DFT results

YCuZnP2 (P3m1, No. 156)
functional: DFT-r2SCAN
isochoric heat capacity CV at T = 50 K: 32.0 J/(mol K)
isochoric heat capacity CV at T = 100 K: 71.0 J/(mol K)
isochoric heat capacity CV at T = 200 K: 104.0 J/(mol K)
isochoric heat capacity CV at T = 298 K: 114.5 J/(mol K)
isochoric heat capacity CV at T = 600 K: 122.0 J/(mol K)
isochoric heat capacity CV at T = 1000 K: 123.5 J/(mol K)

La3ZnN (Pm-3m)
functional: r²SCAN+rVV10
convex hull distance ΔE_hull: 55 meV per atom
cohesive energy (E_coh): 4.60 eV atom⁻¹
N(EF): 0.78 per eV per atom
γ_bare: 9.15 mJ/(mol K²)
crystallographic density Dx: 6.37 g/cm3

Rh2Cu (C2/m, No. 12)
functional: DFT-r2SCAN
convex hull distance ΔE_hull: 70 meV per atom
cohesive energy (E_coh): 4.86 eV atom⁻¹
N(EF): 1.08 per eV per atom
γ_bare: 7.65 mJ/(mol K²)
crystallographic density Dx: 11.32 g/cm3

LiNbF6 (R-3)
functional: DFT-r2SCAN
vib. entropy (50 K): 20.0 J/(mol K)
vib. entropy (100 K): 61.6 J/(mol K)
vib. entropy (200 K): 138.4 J/(mol K)
vib. entropy (298 K): 198.4 J/(mol K)
vib. entropy (600 K): 322.4 J/(mol K)
vib. entropy (1000 K): 420.8 J/(mol K)

V5C3P2 (R-3m), on the lattice of Ti5C3P2
functional: PBEsol+DMFT
Sommerfeld parameter γ: 23.56 mJ/(mol K²)

Sc6BSe5 (C2/m, No. 12)
functional: DFT-r2SCAN
convex hull distance ΔE_hull: 0.0 meV per atom
cohesive energy (E_coh): 5.28 eV atom⁻¹
N(EF): 0.49 per eV per atom
γ_bare: 13.9 mJ/(mol K²)
crystallographic density Dx: 4.76 g/cm3

Mg3Ni20P6 (Fm-3m, No. 225)
functional: DFT-r2SCAN
heat capacity at constant pressure (T = 300 K): 661 J/(mol K)
specific heat capacity at 300 K: 0.462 J/g·K
electronic heat capacity: 6 J/(mol K)

Nb12RhPt3 (Pmmm)
functional: DFT-r2SCAN
convex hull distance ΔE_hull: 0.0 meV per atom
cohesive energy (E_coh): 6.65 eV atom⁻¹
N(EF): 1.10 per eV per atom
γ_bare: 41.6 mJ/(mol K²)
crystallographic density Dx: 10.86 g/cm3
ΔHf (incl. SOC): -0.431 eV atom⁻¹

Ti2In2N (R-3m, No. 166)
functional: PBEsol+DMFT at 600 K with a fixed double counting
relative DMFT spectral weight of the magnetic ions at the poorer gap edge (taken as 0 for no gap or a gap set by a wide band): 0.00 %
electronic heat capacity coefficient by DMFT: 8.35 mJ/(mol K²)

BaIrRhO6 (P312, No. 149), +1% strain along [0001], no Poisson relaxation
functional: PBEsol+DMFT
Sommerfeld parameter γ: 8.127 mJ/(mol K²)

Ba3NiO4 (R-3, No. 148)
functional: r²SCAN+U
vib. entropy (50 K): 30.4 J/(mol K)
vib. entropy (100 K): 89.6 J/(mol K)
vib. entropy (200 K): 186.4 J/(mol K)
vib. entropy (298 K): 254.4 J/(mol K)
vib. entropy (600 K): 384.8 J/(mol K)
vib. entropy (1000 K): 484.8 J/(mol K)

Ni2Sc2O7 (Fd-3m, No. 227)
functional: r²SCAN+U
isochoric heat capacity CV at T = 50 K: 12 J/(mol K)
isochoric heat capacity CV at T = 100 K: 55 J/(mol K)
isochoric heat capacity CV at T = 200 K: 141 J/(mol K)
isochoric heat capacity CV at T = 298 K: 192 J/(mol K)
isochoric heat capacity CV at T = 600 K: 249 J/(mol K)
isochoric heat capacity CV at T = 1000 K: 265 J/(mol K)

titanium ditelluride (TiTe2) (P6_3/mmc, No. 194)
functional: PBEsol+DMFT
Sommerfeld parameter γ: 3.942 mJ/(mol K²)

tetragonal yttrium oxyfluoride (YOF)
functional: DFT-r2SCAN
vib. entropy (50 K): 3.3 J/(mol K)
vib. entropy (100 K): 15.0 J/(mol K)
vib. entropy (200 K): 42.6 J/(mol K)
vib. entropy (298 K): 65.1 J/(mol K)
vib. entropy (600 K): 112.2 J/(mol K)
vib. entropy (1000 K): 149.4 J/(mol K)

La3Pd3Ga8 (Immm, No. 71)
functional: DFT-r2SCAN
convex hull distance ΔE_hull: 61 meV per atom
cohesive energy (E_coh): 4.11 eV atom⁻¹
N(EF): 0.42 per eV per atom
γ_bare: 13.9 mJ/(mol K²)
crystallographic density Dx: 7.83 g/cm3

NbCu (Cmcm, No. 63)
functional: DFT-r2SCAN
convex hull distance ΔE_hull: 77 meV per atom
cohesive energy (E_coh): 5.10 eV atom⁻¹
N(EF): 0.62 per eV per atom
γ_bare: 2.92 mJ/(mol K²)
crystallographic density Dx: 8.77 g/cm3

amorphous Al54Hf26Si12La8 oxide
functional: r²SCAN+rVV10
remark: a learned potential made the glass
vibrational entropy (300 K): 1.97 k_B per atom
ZPE: 83.2 meV per atom

Ti2InN MAX phase
functional: PBEsol+DMFT
Sommerfeld parameter γ: 7.340 mJ/(mol K²)

Ni14GeAs (P4/mmm)
functional: DFT-r2SCAN
convex hull distance ΔE_hull: 45 meV per atom
cohesive energy (E_coh): 4.56 eV atom⁻¹
N(EF): 1.00 per eV per atom
γ_bare: 37.8 mJ/(mol K²)
crystallographic density Dx: 9.26 g/cm3

Mn2GaC (C2/m, No. 12)
functional: PBEsol+DMFT
Sommerfeld parameter γ: 46.68 mJ/(mol K²)

NiMn2S4 (C2/m)
functional: PBEsol+DMFT
remark: not the ground state
Sommerfeld parameter γ: 52.507 mJ/(mol K²)

ε-niobium nitride (NbN) (P6_3/mmc, No. 194)
functional: DFT-r2SCAN
convex hull distance ΔE_hull: 0.0 meV per atom
cohesive energy (E_coh): 6.94 eV atom⁻¹
N(EF): 0.13 per eV per atom
γ_bare: 0.60 mJ/(mol K²)
crystallographic density Dx: 8.25 g/cm3
experimental value: NbN (NaCl type, Fm-3m): density = 8.4 g/cm³; NbN (phase not stated): cohesive energy = 7.52 eV per atom, Sommerfeld coefficient = 2.6 mJ/(mol K²) (low-temperature specific heat)

Sr2Cu2O5 (Pbam)
functional: PBEsol+DMFT
Sommerfeld parameter γ: 3.303 mJ/(mol K²)

Zr3Rh5 (Cmmm, No. 65)
functional: DFT-r2SCAN
convex hull distance ΔE_hull: 6 meV per atom
cohesive energy (E_coh): 6.39 eV atom⁻¹
N(EF): 0.40 per eV per atom
γ_bare: 7.60 mJ/(mol K²)
crystallographic density Dx: 9.96 g/cm3

RbNiN2 (P4/mmm, No. 123)
functional: r²SCAN, harmonic, at constant volume
harmonic phonon specific heat Cph at 298 K using the r2SCAN functional: 78.0 J/(mol K)

HfTiIr2Co2Ga2 (P-4m2, No. 115)
functional: PBEsol+DMFT
Sommerfeld parameter γ: 44.200 mJ/(mol K²)

vanadium monoxide (VO) (P-62m, No. 189)
functional: PBEsol+DMFT
Sommerfeld parameter γ: 13.916 mJ/(mol K²)

V3NiRu2 (Cmmm, No. 65)
functional: DFT-r2SCAN
convex hull distance ΔE_hull: 79 meV per atom
cohesive energy (E_coh): 5.45 eV atom⁻¹
N(EF): 0.73 per eV per atom
γ_bare: 10.38 mJ/(mol K²)
crystallographic density Dx: 8.81 g/cm3

Fe6ZrGe4 (R-3m, No. 166)
functional: PBEsol+DMFT
remark: not the ground state
Sommerfeld parameter γ: 275.7 mJ/(mol K²)

LaAgSn (P63/mmc)
functional: DFT-r2SCAN
convex hull distance ΔE_hull: 14 meV per atom
cohesive energy (E_coh): 4.06 eV atom⁻¹
N(EF): 0.17 per eV per atom
γ_bare: 1.20 mJ/(mol K²)
crystallographic density Dx: 7.43 g/cm3
ΔHf (incl. SOC): -0.710 eV atom⁻¹

silver chromium diselenide (AgCrSe2) (R3m, No. 160)
functional: DFT-r2SCAN
vib. entropy (50 K): 32.4 J/(mol K)
vib. entropy (100 K): 68.8 J/(mol K)
vib. entropy (200 K): 124.0 J/(mol K)
vib. entropy (298 K): 160.8 J/(mol K)
vib. entropy (600 K): 228.4 J/(mol K)
vib. entropy (1000 K): 279.2 J/(mol K)

BaSn2Sb2 (R-3m, No. 166)
functional: r²SCAN+rVV10
convex hull distance ΔE_hull: 2 meV per atom
cohesive energy (E_coh): 3.49 eV atom⁻¹
N(EF): 0.008 per eV per atom
γ_bare: 0.095 mJ/(mol K²)
crystallographic density Dx: 6.05 g/cm3
ΔHf (incl. SOC): -0.541 eV atom⁻¹